First-principles data

| Compound | Space group | lab value | Theory | Remark | Result |
|---|---|---|---|---|---|
| Cs1 Pd2 S3 | R-3m | - | r2SCAN+rVV10 | - | energy above the convex hull 6 meV/atom; cohesive energy Ec 3.90 eV/atom; mass density 4.93 g cm⁻³ |
| Ag3 I1 Te1 | R3 | - | r2SCAN+rVV10 | - | energy above the convex hull 24 meV/atom; cohesive energy Ec 2.82 eV/atom; mass density 7.32 g cm⁻³; SOC-corrected formation energy -0.123 eV/atom |
| Cl4 Hg1 Li2 | P-42m | - | r2SCAN+rVV10 | - | energy above the convex hull 55 meV/atom; cohesive energy Ec 2.84 eV/atom; mass density 3.55 g cm⁻³; SOC-corrected formation energy -1.520 eV/atom |
| Ba2 Gd1 O6 Pa1 | C2/m | - | r2SCAN | - | energy above the convex hull 0.0 meV/atom; cohesive energy Ec 6.75 eV/atom; mass density 7.40 g cm⁻³; SOC-corrected formation energy -3.612 eV/atom |
| F2 H1 K1 | R-3m | F2 H1 K1 (α, I4/mcm): density 2.37 g/cm³ (relative density) | r2SCAN | - | energy above the convex hull 20 meV/atom; cohesive energy Ec 3.64 eV/atom; mass density 1.91 g cm⁻³ |
| LaYCl6 | R-3 | - | r2SCAN+rVV10 | - | energy above the convex hull 85 meV/atom; cohesive energy Ec 4.76 eV/atom; mass density 3.12 g cm⁻³ |
| Cs6AuH3F2 | C2/m | - | r2SCAN+rVV10 | - | energy above the convex hull 54 meV/atom; cohesive energy Ec 2.56 eV/atom; mass density 4.54 g cm⁻³; SOC-corrected formation energy -1.113 eV/atom |
| Li2 Rb1 Se4 Ta1 | Ama2 | - | r2SCAN+rVV10 | - | energy above the convex hull 21 meV/atom; cohesive energy Ec 4.12 eV/atom; mass density 4.22 g cm⁻³; SOC-corrected formation energy -1.222 eV/atom |
| Br2 Dy2 Ge1 | P-3m1 | - | r2SCAN+rVV10 | 4f levels left out | energy above the convex hull 0.0 meV/atom; mass density 6.50 g cm⁻³ |
| Cu2 O2 Pb1 | C2/c | - | r2SCAN | - | energy above the convex hull 15 meV/atom; cohesive energy Ec 4.05 eV/atom; mass density 8.09 g cm⁻³; SOC-corrected formation energy -0.742 eV/atom |
| Bi(SH)S | Pnma | - | r2SCAN+rVV10 | - | energy above the convex hull 0.0 meV/atom; cohesive energy Ec 3.12 eV/atom; mass density 5.42 g cm⁻³; SOC-corrected formation energy -0.283 eV/atom |
| C₁₀H₅F₃N₄S | P-1 | - | r2SCAN+rVV10 | - | energy above the convex hull 296 meV/atom; cohesive energy Ec 5.18 eV/atom; mass density 1.83 g cm⁻³ |
| At2 Ba4 Bi1 Sb1 | P2/m | - | r2SCAN+rVV10 | - | energy above the convex hull 0.0 meV/atom; mass density 5.74 g cm⁻³; SOC-corrected formation energy -1.474 eV/atom |
| C11H8N2S | P21 | - | r2SCAN+rVV10 | - | energy above the convex hull 269 meV/atom; cohesive energy Ec 5.20 eV/atom; mass density 1.49 g cm⁻³ |
| Cu3 O18 Sc2 Se6 | P2₁/c | - | r2SCAN+U | - | energy above the convex hull 0.0 meV/atom; mass density 4.18 g cm⁻³ |
| Hf3 N4 | R-3m | Hf3 N4 (cubic (c-Hf3 N4), I-43d): density 13.06 g/cm³ | r2SCAN | - | energy above the convex hull 79 meV/atom; cohesive energy Ec 7.26 eV/atom; mass density 11.7 g cm⁻³; SOC-corrected formation energy -1.791 eV/atom |